NiBi (space group Cmcm) / r2SCAN / PDOS(EF) of nickel 3d orbitals per eV per atom of Ni 0.69 / PDOS(EF) of bismuth 6s orbitals per eV per atom of Bi 0.060 / PDOS(EF) of bismuth 6p orbitals per eV per atom of Bi 0.41
In3GaP4 (space group P-43m), Eu on In's site / r2SCAN with HSE06 band edges / PL band width W(300 K) for hole capture by the -1 state 0.27 eV
1T-Gd2CCl2 / r2SCAN+rVV10 / main component Vzz of the EFG tensor at Gd 1.56 ×10²¹ V/m² / η of the EFG at Gd 0.25 / Gd NQCC (absolute value) 47.9 MHz / maximum gadolinium nuclear quadrupole resonance (NQR) frequency 24.2 MHz / main component Vzz of the EFG tensor at C 0.102 ×10²¹ V/m² / η of the EFG at C 0.16
Nb4AlC3 MAX phase / r2SCAN+rVV10 / interfacial adhesion work W_adh with Zn(0001) at the r²SCAN+rVV10 level 3.41 J/m^2
Cd2FeHgTe4 (space group Pmm2), +1.5% uniaxial strain along [010] / r2SCAN / largest on-site spin moment 3.433 μB / strain-induced change in total energy 0.993 meV atom⁻¹ / σ (uniaxial, tension positive) 0.633 GPa
Te8S (space group C2), temperature: 300, bands: hse06, carriers: holes, doping: 19 / perturbation theory (r2SCAN) / ε∞ (AMSET input) 25.9
barium holmium niobate (space group Fm-3m) / r2SCAN / VB1–VB2 splitting 0.00 eV
EuFCl (space group P4/nmm), +2% uniaxial strain along [001], other dimensions held / r2SCAN / largest on-site spin moment 6.600 μB / strain-induced change in total energy 1.400 meV atom⁻¹ / σ (uniaxial, tension positive) 1.528 GPa